Calculated properties

Cl4CrNa2 (space group P2_1/c, No. 14) by r²SCAN+U => Cv (T = 50 K) 57.4 J/(mol K), Cv (T = 100 K) 116.9 J/(mol K), Cv (T = 200 K) 155.4 J/(mol K), Cv (T = 298 K) 165.2 J/(mol K), Cv (T = 600 K) 172.2 J/(mol K), Cv (T = 1000 K) 173.6 J/(mol K)
ytterbium thioaluminate (YbAl2S4) (space group Cccm, No. 66) by r²SCAN => Cv (T = 50 K) 39.9 J/(mol K), Cv (T = 100 K) 82.6 J/(mol K), Cv (T = 200 K) 130.9 J/(mol K), Cv (T = 298 K) 151.2 J/(mol K), Cv (T = 600 K) 168.0 J/(mol K), Cv (T = 1000 K) 172.2 J/(mol K)
Bi2NiO6Zr (space group P2_1/c, No. 14) by r²SCAN+U => Cv (T = 50 K) 47 J/(mol K), Cv (T = 100 K) 104 J/(mol K), Cv (T = 200 K) 177 J/(mol K), Cv (T = 298 K) 209 J/(mol K), Cv (T = 600 K) 238 J/(mol K), Cv (T = 1000 K) 245 J/(mol K)
O3SrV (space group P2_1/m, No. 11) by r²SCAN+U => Cv (T = 50 K) 17.0 J/(mol K), Cv (T = 100 K) 44.5 J/(mol K), Cv (T = 200 K) 79.0 J/(mol K), Cv (T = 298 K) 96.5 J/(mol K), Cv (T = 600 K) 115.5 J/(mol K), Cv (T = 1000 K) 121.5 J/(mol K)
LiSr4Si4N8F (space group P4nc) by r²SCAN => Cv (T = 50 K) 45 J/(mol K), Cv (T = 100 K) 128 J/(mol K), Cv (T = 200 K) 245 J/(mol K), Cv (T = 298 K) 313 J/(mol K), Cv (T = 600 K) 400 J/(mol K), Cv (T = 1000 K) 428 J/(mol K)
YFe6Ga6 (space group Immm) by r²SCAN => Cv (T = 50 K) 68 J/(mol K), Cv (T = 100 K) 187 J/(mol K), Cv (T = 200 K) 277 J/(mol K), Cv (T = 298 K) 302 J/(mol K), Cv (T = 600 K) 318 J/(mol K), Cv (T = 1000 K) 322 J/(mol K)
BeCdS2 (space group I-42d, No. 122) by r²SCAN => Cv (T = 50 K) 19.6 J/(mol K), Cv (T = 100 K) 41.2 J/(mol K), Cv (T = 200 K) 70.4 J/(mol K), Cv (T = 298 K) 83.6 J/(mol K), Cv (T = 600 K) 95.2 J/(mol K), Cv (T = 1000 K) 98.0 J/(mol K)
C10H10CuN6O6 (space group P-1, No. 2) by r²SCAN+rVV10 => Cv (T = 50 K) 86 J/(mol K), Cv (T = 100 K) 168 J/(mol K), Cv (T = 200 K) 264 J/(mol K), Cv (T = 298 K) 346 J/(mol K), Cv (T = 600 K) 544 J/(mol K), Cv (T = 1000 K) 667 J/(mol K)
Br8Ca3Na2 (space group C2/m, No. 12) by r²SCAN+rVV10 => Cv (T = 50 K) 153 J/(mol K), Cv (T = 100 K) 248 J/(mol K), Cv (T = 200 K) 300 J/(mol K), Cv (T = 298 K) 313 J/(mol K), Cv (T = 600 K) 321 J/(mol K), Cv (T = 1000 K) 324 J/(mol K)
BiS3Y (space group P2_1/m, No. 11) by r²SCAN+rVV10 => Cv (T = 50 K) 36.0 J/(mol K), Cv (T = 100 K) 75.0 J/(mol K), Cv (T = 200 K) 107.0 J/(mol K), Cv (T = 298 K) 116.0 J/(mol K), Cv (T = 600 K) 122.5 J/(mol K), Cv (T = 1000 K) 124.0 J/(mol K)
nitratine (sodium nitrate) (NaNO3) by r²SCAN => Cv (T = 50 K) 23.0 J/(mol K), Cv (T = 100 K) 49.5 J/(mol K), Cv (T = 200 K) 70.0 J/(mol K), Cv (T = 298 K) 82.0 J/(mol K), Cv (T = 600 K) 104.5 J/(mol K), Cv (T = 1000 K) 115.5 J/(mol K) [expt.: heat capacity = 93.1 J/(mol K) (298 K)]
Li2MgSi (space group P-43m, No. 215) by r²SCAN => Cv (T = 50 K) 10.8 J/(mol K), Cv (T = 100 K) 39.6 J/(mol K), Cv (T = 200 K) 74.0 J/(mol K), Cv (T = 298 K) 86.4 J/(mol K), Cv (T = 600 K) 96.4 J/(mol K), Cv (T = 1000 K) 98.4 J/(mol K)